* RaCr2Bi2 [I4/mmm], at 1.5 GPa: DFT-PBEsol magnetization M 0.00 Bohr magnetons per atom
* Y2Pd6Ge [P-3m1, no. 164]: DFT (r2SCAN) average Bader volume per Y atom 14.7 Å³, average Bader volume per Pd atom 19.4 Å³, average Bader volume per Ge atom 14.1 Å³
* Ti2Ru3Ge [Cmmm]: DFT (r2SCAN) bulk modulus 238 GPa
* NbRuSi [Ima2, no. 46]: DFT (r2SCAN) density 8.40 g/cm³, decomposition energy (negative if stable) 20 meV per atom, cohesive energy of the solid 6.51 eV per atom, DOS at the Fermi level 0.63 per eV per atom
* In4MnPd5 [P4/mmm, no. 123], lattice parameters set to Mg4MnPd5 values: DFT (r2SCAN) (remark: doubtful: two programs disagree under PBEsol) DOS near E_F (about ±0.2 eV) 0.347 states/eV per atom, largest local spin magnetic moment μ_spin 4.100 Bohr magnetons
* Ba5Ag2Sn [Fmmm, no. 69], Ag_i×, 32 atoms per supercell: hybrid DFT (HSE06) DOS near E_F (about ±0.4 eV) 0.733 states/eV per atom
* Zr4CrN5 [R-3m, no. 166], uniaxial [0001] strain of +2.4%: DFT-PBEsol magnetization M 0.20 Bohr magnetons per atom
* V2MoO8 [Cm, no. 8]: DFT (r2SCAN) (remark: signs depend on the cell's orientation) second-harmonic generation coefficient d11 9.08 pm/V, second-harmonic generation coefficient d32 8.25 pm/V, second-harmonic generation coefficient d31 6.22 pm/V, second-harmonic generation coefficient d12 -2.50 pm/V, second-harmonic generation coefficient d33 0.54 pm/V, second-harmonic generation coefficient d13 -0.22 pm/V
* Na2YbMoO4(PO4) [Ibca, no. 73]: DFT (r2SCAN) formation energy relative to the convex hull 14 meV per atom, cohesive energy of the solid 5.38 eV per atom, density 4.30 g/cm³, DFT+SOC formation energy -2.622 eV per atom
* VRh3(110)/SiGe(110): r2SCAN+rVV10 (remark: this method failed a lab check: work of separation) work of separation 5.02 J/m²
* FeCo2Pt5Ni2(110) surface [P2/m, no. 10], 9.2 Å thick: DFT (r2SCAN) WF 4.82 eV
* SnS [P6_3mc, no. 186], pressurized to 1.5 GPa: DFT-PBEsol density 4.395 g/cm³, mean nearest-neighbour (NN) spacing 2.765 Å, shortest distance between tin and a neighbouring atom 2.765 Å; vs measured: SnS (Pnma) at ambient pressure: density = 5.08 g/cm³ (288 to 298 K)
* Tc2ZnSi3 [C2, no. 5]: the RPA on the bulk modulus (on r2SCAN's orbitals) bulk modulus in the random-phase approximation 207 GPa
* BaSrAs2 [P-62m, no. 189]: r2SCAN+rVV10 and r2SCAN (remark: signs depend on the cell's orientation) piezoelectric strain coefficient d11 -4.9 pC/N
* La2MgCo [C2/m, no. 12]: DFT (r2SCAN) density 5.38 g/cm³
* I4/mcm Ta2B(101) on Fm-3m Au(111), fit 2: r2SCAN+rVV10 work of separation 3.52 J/m², minimum interfacial distance 2.25 Å, V_CPD -1.61 eV
* SrAcScO4 [I4mm, no. 107]: DFT (r2SCAN) electron effective mass m* 0.58 m0
* MgMnIn4Se8 [R3m, no. 160]: DFT-PBEsol (remark: not the ground state) unit-cell parameter a 7.983 Å, c-axis length 19.30 Å, density 5.473 g/cm³, mean nearest-neighbour (NN) spacing 2.632 Å
* Ba2Pt6GaGe [R-3m, no. 166], Pt_i×, 30-atom simulation cell, with respect to the elemental phases: r2SCAN+SOC (remark: doubtful: it includes the strain energy of another functional's geometry) defect formation enthalpy ΔH_f 1.40 eV
* Cu5PuBr12 [C2/m]: r2SCAN+rVV10 D(E_F) with spin-orbit interaction 0.52 per eV per atom
* La2Si2O7 [C2/m, no. 12], Eu_La: r2SCAN with HSE06 band edges transition level ε(+/0) measured from the VBM 0.71 eV, donor ionization energy (+/0) 5.51 eV, acceptor ionization energy (0/−) 3.82 eV, transition level ε(0/−) measured down from the CBM 2.40 eV
* PtP2S6 [C2, no. 5], V_Pt: hybrid DFT (HSE06) transition level ε(+/0) measured from the VBM 0.37 eV, donor ionization energy (+/0) 1.54 eV, transition level ε(0/2−) measured from the VBM 1.71 eV, transition level ε(0/2−) measured down from the CBM 0.20 eV, transition level ε(2−/3−) measured from the VBM 1.78 eV, transition level ε(2−/3−) measured down from the CBM 0.13 eV
* C15 CuBe2: DFT (r2SCAN) bulk modulus 146 GPa
* BaZn2V2O8 [R-3]: DFT (r2SCAN) average Bader charge of Ba 1.68 e, average Bader charge of Zn 1.42 e, average Bader charge of V 2.23 e, average Bader charge of O -1.12 e